tetragonal ZnMgCa₄ (P4/mmm) | DFT-r2SCAN | mean Bader charge on calcium atoms: 1.09 e | mean Bader charge on magnesium atoms: -2.21 e | mean Bader charge on zinc atoms: -2.14 e
monoclinic C₁₂H₂₀O₄ (P2₁) | r²SCAN+rVV10 | mean Bader charge on carbon atoms: 0.29 e | mean Bader charge on hydrogen atoms: 0.05 e | mean Bader charge on oxygen atoms: -1.14 e
Fe2(HPO3)3 (P63/m) | r²SCAN+U | mean Bader charge on iron atoms: 2.06 e | mean Bader charge on hydrogen atoms: -0.58 e | mean Bader charge on phosphorus atoms: 3.69 e | mean Bader charge on oxygen atoms: -1.50 e
orthorhombic Nb₁₂Ge₃As (Pmmm) | DFT-r2SCAN | mean Bader charge on niobium atoms: 0.40 e | mean Bader charge on germanium atoms: -1.16 e | mean Bader charge on arsenic atoms: -1.30 e
trigonal silver aluminum sulfide (AgAlS₂) (P3m1) | DFT-r2SCAN | mean Bader charge on silver atoms: 0.44 e | mean Bader charge on aluminum atoms: 2.36 e | mean Bader charge on sulfur atoms: -1.40 e
Sc2RuGe (P4/mmm) | DFT-r2SCAN | mean Bader charge on scandium atoms: 1.49 e | mean Bader charge on ruthenium atoms: -1.60 e | mean Bader charge on germanium atoms: -1.38 e
monoclinic SnPdSb (P2₁/c) | DFT-r2SCAN | mean Bader charge on palladium atoms: -0.60 e | mean Bader charge on tin atoms: 0.53 e | mean Bader charge on antimony atoms: 0.07 e
orthorhombic Ir₂SrBa (Amm2) | DFT-r2SCAN | mean Bader charge on barium atoms: 1.17 e | mean Bader charge on strontium atoms: 1.34 e | mean Bader charge on iridium atoms: -1.25 e